Calculated properties

| crystal | space group | functional | total spin moment per formula unit [μB] |
|---|---|---|---|
| NiVSi | Pnma, no. 62 | r2SCAN | 0.00 |
| WTaTi2C4 | I-4m2, no. 119 | r2SCAN | 0.00 |